First-principles data

Ba2Pd3Al9 (space group C2/c) was studied in DFT-r2SCAN, where its Fermi-level DOS projected onto Ba 5d orbitals (per eV per Ba atom) equals 0.44, its Fermi-level DOS projected onto Pd 4d orbitals (per eV per Pd atom) equals 0.084 and its Fermi-level DOS projected onto Al 3p orbitals (per eV per Al atom) equals 0.18.